- Ba8Sb4OF2 (I4/mmm): r2SCAN+rVV10 electron density of states mass 0.92 m_e, effective density of conduction states at 300 K 2.2e+19 per cm³, distance to the next conduction band 0.26 eV, hole mass 0.43 m_e, hole density of states mass 1.0 m_e, effective density of valence states at 300 K 2.5e+19 per cm³
- Sr6Sb2O11 (P1): r²SCAN electron density of states mass 0.48 m_e, effective density of conduction states at 300 K 8.4e+18 per cm³, distance to the next conduction band 0.16 eV, hole mass 4.8 m_e, hole density of states mass 6.3 m_e, effective density of valence states at 300 K 3.9e+20 per cm³
- BaSrBi2O6 (P21): r²SCAN electron density of states mass 0.59 m_e, effective density of conduction states at 300 K 1.1e+19 per cm³, distance to the next conduction band 0.00 eV, hole mass 0.99 m_e, hole density of states mass 3.8 m_e, effective density of valence states at 300 K 1.9e+20 per cm³
- (H3O)Cr(H5O2)F5·2H2O (Pc): r2SCAN+U+rVV10 electron density of states mass 7.0 m_e, effective density of conduction states at 300 K 4.7e+20 per cm³, distance to the next conduction band of its spin 0.00 eV, hole density of states mass 24 m_e, effective density of valence states at 300 K 3e+21 per cm³, distance to the next valence band of its spin 0.00 eV
- langasite-type lanthanum gallogermanate: r²SCAN electron density of states mass 0.45 m_e, effective density of conduction states at 300 K 7.6e+18 per cm³, distance to the next conduction band 0.99 eV, hole mass 4.4 m_e, hole density of states mass 7.4 m_e, effective density of valence states at 300 K 5e+20 per cm³
- Co3AsO8 (C2/m): r2SCAN+U electron density of states mass 2.6 m_e, effective density of conduction states at 300 K 1.1e+20 per cm³, distance to the next conduction band of its spin 0.01 eV, hole mass 3.8 m_e, hole density of states mass 6.8 m_e, effective density of valence states at 300 K 4.4e+20 per cm³
- KMgBe2F8 (P-1): r²SCAN electron density of states mass 10 m_e, effective density of conduction states at 300 K 7.9e+20 per cm³, hole mass 7.8 m_e, hole density of states mass 9.3 m_e, effective density of valence states at 300 K 7.1e+20 per cm³, distance to the next valence band of its spin 0.10 eV
- BiAsS3 (Pnma): r2SCAN+rVV10 electron density of states mass 0.73 m_e, effective density of conduction states at 300 K 1.6e+19 per cm³, distance to the next conduction band 0.00 eV, hole mass 1.0 m_e, hole density of states mass 2.0 m_e, effective density of valence states at 300 K 7e+19 per cm³
- BaMgAsF (P4/nmm): r²SCAN electron density of states mass 0.49 m_e, effective density of conduction states at 300 K 8.6e+18 per cm³, distance to the next conduction band 0.60 eV, hole mass 0.80 m_e, hole density of states mass 4.3 m_e, effective density of valence states at 300 K 2.2e+20 per cm³
- titanium niobium oxide (TiNb2O7) (Cm): r²SCAN electron density of states mass 1.1 m_e, effective density of conduction states at 300 K 2.9e+19 per cm³, distance to the next conduction band 0.37 eV, hole mass 12 m_e, hole density of states mass 14 m_e, effective density of valence states at 300 K 1.3e+21 per cm³
- gadolinium iron borate (GdFe3(BO3)4) (R32): r2SCAN+U electron density of states mass 20 m_e, effective density of conduction states at 300 K 2.3e+21 per cm³, distance to the next conduction band of its spin 0.00 eV, hole mass 3.4 m_e, hole density of states mass 3.4 m_e, effective density of valence states at 300 K 1.5e+20 per cm³
- PbSbO2At (Cmcm): r²SCAN electron density of states mass 0.47 m_e, effective density of conduction states at 300 K 8.1e+18 per cm³, distance to the next conduction band 0.01 eV, hole mass 0.60 m_e, hole density of states mass 3.7 m_e, effective density of valence states at 300 K 1.8e+20 per cm³
- rubidium gadolinium fluoride Rb3GdF6 (C2/m): r²SCAN electron density of states mass 0.37 m_e, effective density of conduction states at 300 K 5.6e+18 per cm³, distance to the next conduction band of its spin 0.19 eV, distance to the conduction bottom of the other spin 0.06 eV, hole mass 26 m_e, hole density of states mass 21 m_e
- lithium erbium yttrium telluride Li3ErY2Te6 (C2/m): r2SCAN+rVV10 electron density of states mass 1.1 m_e, effective density of conduction states at 300 K 2.9e+19 per cm³, distance to the next conduction band 0.38 eV, hole mass 0.59 m_e, hole density of states mass 1.7 m_e, effective density of valence states at 300 K 5.5e+19 per cm³
- cesium chloride CsCl3 (R-3m): r2SCAN+rVV10 electron density of states mass 5.8 m_e, effective density of conduction states at 300 K 3.5e+20 per cm³, distance to the next conduction band 3.98 eV, hole mass 6.0 m_e, hole density of states mass 11 m_e, effective density of valence states at 300 K 9e+20 per cm³
- manganese rhodium vanadium oxide MnRhVO6 (P-31c): r2SCAN+U electron density of states mass 1.5 m_e, effective density of conduction states at 300 K 4.7e+19 per cm³, distance to the next conduction band of its spin 0.04 eV, hole mass 4.1 m_e, hole density of states mass 8.0 m_e, effective density of valence states at 300 K 5.6e+20 per cm³
- C8H8Br2N2OSTe (P-1): r2SCAN+rVV10 electron density of states mass 6.5 m_e, effective density of conduction states at 300 K 4.2e+20 per cm³, distance to the next conduction band 0.28 eV, hole mass 1.4 m_e, hole density of states mass 2.5 m_e, effective density of valence states at 300 K 9.7e+19 per cm³
- BaPuO4(OH)·H2O (P-1): r²SCAN electron density of states mass 8.9 m_e, effective density of conduction states at 300 K 6.6e+20 per cm³, distance to the next conduction band of its spin 0.01 eV, distance to the conduction bottom of the other spin 0.04 eV, hole density of states mass 26 m_e, effective density of valence states at 300 K 3.3e+21 per cm³
- MgMn4Ta4Nb4O24 (P1): r2SCAN+U electron density of states mass 3.7 m_e, effective density of conduction states at 300 K 1.8e+20 per cm³, distance to the next conduction band of its spin 0.08 eV, hole mass 12 m_e, hole density of states mass 7.9 m_e, effective density of valence states at 300 K 5.6e+20 per cm³
- potassium sodium lead chloride K3Na3PbCl8 (R-3m): r2SCAN+rVV10 electron density of states mass 1.1 m_e, effective density of conduction states at 300 K 2.9e+19 per cm³, distance to the next conduction band 0.65 eV, hole mass 3.4 m_e, hole density of states mass 9.5 m_e, effective density of valence states at 300 K 7.4e+20 per cm³
- sodium silver cadmium fluoride NaAgCdF4 (Imma): r²SCAN electron density of states mass 0.54 m_e, effective density of conduction states at 300 K 1e+19 per cm³, distance to the next conduction band 4.14 eV, hole mass 14 m_e, hole density of states mass 16 m_e, effective density of valence states at 300 K 1.6e+21 per cm³
- magnesium indium tungsten oxide Mg2InWO6 (P1): r2SCAN+U electron density of states mass 0.78 m_e, effective density of conduction states at 300 K 1.7e+19 per cm³, distance to the next conduction band of its spin 0.78 eV, distance to the conduction bottom of the other spin 0.43 eV, hole mass 10 m_e, hole density of states mass 12 m_e
- CsCdAsCl6 (P312): r2SCAN+rVV10 electron density of states mass 3.1 m_e, effective density of conduction states at 300 K 1.3e+20 per cm³, distance to the next conduction band 0.24 eV, hole mass 18 m_e, hole density of states mass 18 m_e, effective density of valence states at 300 K 2e+21 per cm³
- Ag2ZrTeO6 (R-3): r²SCAN electron density of states mass 0.36 m_e, effective density of conduction states at 300 K 5.4e+18 per cm³, distance to the next conduction band 1.96 eV, hole mass 2.9 m_e, hole density of states mass 8.0 m_e, effective density of valence states at 300 K 5.7e+20 per cm³